Formula  Symmetry  Functional  Lightness in the CIE L*a*b* color space  a*  Color parameter b*  CIELAB chroma C*
tetragonal YPd₅Al₂  #139  r2SCAN meta-GGA  74  0.00  -4  4